DFT results

Calculations on HfGd4N5 (No. 166) with r²SCAN (remark: the magnetic order is undecided) yield a magnetic moment of 0.00 μB per formula unit.